First-principles data

full-Heusler Mn<sub>2</sub>TiSi by r2SCAN, at 300 K with vibrations → equilibrium volume at 300 K (r2SCAN + phonons) 12.03 Å³ per atom